Calculated properties

We ran r²SCAN+U+rVV10 on NaNi2ScO6 (space group Cc) and found that its mass density is 3.87 g/cm3.
We ran r²SCAN+rVV10 on amorphous B65Y27Al8 oxide (remark: a learned potential made the glass) and found that its ρ is 3.288 g/cm3, its tensile modulus is 78.8 GPa, its mean number of nearest neighbours around a cation is 4.31, its bond length averaged over all bonds is 1.844 angstrom and its formation energy relative to the pure elements is -2.99 eV/atom.
When Ba₂CdTaO₆ (space group Fm3̄m, #225) is calculated with r2SCAN meta-GGA, the mass density is 7.48 g/cm3, the crystal binding energy relative to isolated atoms is 5.67 eV/atom and the total density of states (TDOS) at EF is 0.507 per eV per atom.
When CaFeVO₄ (space group P2₁/c, #14) is calculated with r²SCAN+U, the mass density is 4.70 g/cm3.